Computed values

Within rev-vdW-DF2, rhombohedral ZnGeSe2 (R3m, rhombohedral) is found to have an elastic stiffness constant C13 of 27.10 GPa, an elastic stiffness constant C33 of 78.33 GPa, an elastic stiffness constant C44 of 18.22 GPa and a VRH Poisson's ratio of 0.304.
Ca2BiBr (R-3m) was studied in optB88-vdW, where its elastic stiffness constant C13 equals 17.04 GPa, its elastic stiffness constant C33 equals 37.01 GPa, its elastic stiffness constant C44 equals 15.14 GPa, its VRH Poisson's ratio equals 0.270, its aggregate compressional wave velocity V_P equals 3.193 km/s and its polycrystalline transverse sound velocity equals 1.793 km/s.
RuCo5 (P-62m) was studied in r²SCAN, where its elastic stiffness constant C13 equals 114.6 GPa, its elastic stiffness constant C33 equals 373.8 GPa, its elastic stiffness constant C44 equals 74.56 GPa, its largest local magnetic moment (spin contribution) equals 1.940 Bohr magnetons, its VRH Poisson's ratio equals 0.353 and its aggregate compressional wave velocity V_P equals 5.673 km/s.
Within GGA-PBEsol, tetragonal ZrPt2Zn (P4/mmm, tetragonal) is found to have an elastic stiffness constant C13 of 156.4 GPa, an elastic stiffness constant C33 of 296.8 GPa, an elastic stiffness constant C44 of 43.00 GPa, a VRH Poisson's ratio of 0.372, an aggregate compressional wave velocity V_P of 4.325 km/s and a polycrystalline transverse sound velocity of 1.952 km/s.